DFT results

formula & space group & theory & result \\
\hline
ScZrGe2 & Amm2, no. 38 & r2SCAN & G 67.7 GPa; modulus of elasticity 169 GPa; Poisson's ratio (μ) 0.25; density 6.18 g/cm³; bulk modulus B 113 GPa; A_U 1.5 \\
GaNH2 & P3m1, no. 156 & r2SCAN+rVV10 shifted to the HSE06 gap & static refractive index n(0) 1.83; optical dielectric constant 3.36; refractive index at a wavelength of 589 nm 1.86; long-wavelength birefringence 0.051; 589 nm birefringence 0.059; Abbe number V_d 38 \\
Mn2Se3 & R-3m & r2SCAN+rVV10 & interband ε_2 at 0.5 eV 28; interband ε_2 at 0.75 eV 38; interband ε_2 at 1 eV 37; interband ε_2 at 1.25 eV 21; interband ε_2 at 1.5 eV 13; interband ε_2 at 2 eV 8.6 \\
LiNbO3-type MgTiO3 & - & PBEsol & m_h* (harmonic average over directions) 1.872 m_0; G_VRH 84.05 GPa; isotropic Young's modulus in the Voigt–Reuss–Hill (VRH) scheme 216.6 GPa; stiffness matrix element C11 318.5 GPa; stiffness matrix element C12 128.3 GPa \\